DFT results

1. ZnMnCr4S8 (F-43m): r²SCAN magnetisation μ_0M 0.32 T
2. Ca2Pt2Au (Immm): r²SCAN worst-axis ρ_0λ 29.8 ×10⁻¹⁶ Ω m²
3. SrMg2Si2 (I4/mmm): r²SCAN net magnetization 0.00 μB/atom
4. zinc-blende ZnSe (F-43m), N on Se's site next to interstitial H: r²SCAN E_bind (positive means attraction) for (N_{Se}–H_{i})[0] formed from N_{Se}[-] + H_{i}[+] 2.08 eV